Task: estimate the r2SCAN+rVV10 result for Tl2CdCl4 [P2_1].
Answer: magnetic moment per formula unit 0.00 μB

Q: What does DFT (r2SCAN) give for V6SiC4 [Cmcm]?
A: The magnetic moment per formula unit is 0.00 μB.

Q: What does hybrid DFT (HSE06) give for NbCo2Te3 [P2_1/m] (remark: other calculations of this phase find no net moment)?
A: The magnetic moment per formula unit is 2.9 μB.

Task: estimate the DFT (r2SCAN) result for GaAlF4 [Cc].
Answer: magnetic moment per formula unit 0.00 μB

Task: estimate the DFT (r2SCAN) result for CrZrCN [R3m] (remark: not the ground state).
Answer: magnetic moment per formula unit 2.62 μB

Task: estimate the r2SCAN+U result for MnV(PO4)2F2 [P-1].
Answer: magnetic moment per formula unit 0.00 μB

Q: What does DFT (r2SCAN) give for La3Ru [Pnma]?
A: The magnetic moment per formula unit is 0.00 μB.

Q: What does r2SCAN+U give for Sc2V2O7 [Fd-3m]?
A: The magnetic moment per formula unit is 2.00 μB.

Task: estimate the DFT (PBE) result for half-Heusler HfIrBi [F-43m].
Answer: magnetic moment per formula unit 0.00 μB

Q: What does DFT (PBEsol) give for FeB [Pnma]?
A: The magnetic moment per formula unit is 1.11 μB.

Q: What does r2SCAN+rVV10 give for CsCl-type MnHg?
A: The magnetic moment per formula unit is 0.00 μB.

Task: estimate the DFT (PBE) result for WVO4 [Pmma] (remark: another spin order may be lower).
Answer: magnetic moment per formula unit 1.34 μB

Q: What does sX-LDA give for PuOI [P4/nmm] (remark: other calculations of this phase find no net moment)?
A: The magnetic moment per formula unit is 5.00 μB.

Task: estimate the BEEF-vdW result for perovskite KNiF3 [Pm-3m] (remark: in its own antiferromagnetic order).
Answer: magnetic moment per formula unit 0.00 μB

Q: What does DFT (r2SCAN) give for Tb3NS3 [Pnma] (remark: 4f moments left out)?
A: The magnetic moment per formula unit is 0.00 μB.

Q: What does PBEsol+SOC give for Fe2IrZn [P4/mmm] (remark: other calculations of this phase find no net moment)?
A: The magnetic moment per formula unit is 5.91 μB.

Q: What does DFT (r2SCAN) give for NaLiB4O7 [Fdd2]?
A: The magnetic moment per formula unit is 0.00 μB.

Task: estimate the DFT (r2SCAN) result for Fe4Ti2O9 [P1].
Answer: magnetic moment per formula unit 8.00 μB

Task: estimate the r2SCAN+rVV10 result for SrMgP2O7 [C2/c].
Answer: magnetic moment per formula unit 0.00 μB

Task: estimate the DFT (r2SCAN) result for Sc3TiAs4 [P6_3/mmc].
Answer: magnetic moment per formula unit 0.00 μB

Task: estimate the PBE+U result for NiIn2F8 [P21/c] (remark: another spin order may be lower).
Answer: magnetic moment per formula unit 2.00 μB

Q: What does DFT (r2SCAN) give for Tl2CdSiS4 [I-42m]?
A: The magnetic moment per formula unit is 0.00 μB.

Task: estimate the SCAN result for MnWO4 [P2/c] (remark: in its own antiferromagnetic order).
Answer: magnetic moment per formula unit 0.00 μB

Q: What does r2SCAN+rVV10 give for Hg2CdZnTe4 [P-42m]?
A: The magnetic moment per formula unit is 0.00 μB.

Task: estimate the DFT (r2SCAN) result for Co3Ni4Pd [C2/m].
Answer: magnetic moment per formula unit 8.93 μB

Task: estimate the r2SCAN+rVV10 result for Zr2CH2 [P-3m1].
Answer: magnetic moment per formula unit 0.00 μB

Q: What does r2SCAN+rVV10 give for Rb2CuCrSe4 [Fddd]?
A: The magnetic moment per formula unit is 1.00 μB.

Q: What does DFT (r2SCAN) give for MgMnPd14 [P4/mmm]?
A: The magnetic moment per formula unit is 7.54 μB.

Q: What does DFT (r2SCAN) give for CaCuGe [P-6m2]?
A: The magnetic moment per formula unit is 0.00 μB.

Task: estimate the r2SCAN+U result for Cs2FeO4 [Pnma] (remark: the magnetic order is undecided).
Answer: magnetic moment per formula unit 2.00 μB

Task: estimate the DFT (r2SCAN) result for CoNi3Be4 [P4/mmm].
Answer: magnetic moment per formula unit 0.00 μB

Task: estimate the DFT (r2SCAN) result for NbCoGe [Pnma] (remark: the magnetic order is undecided).
Answer: magnetic moment per formula unit 0.00 μB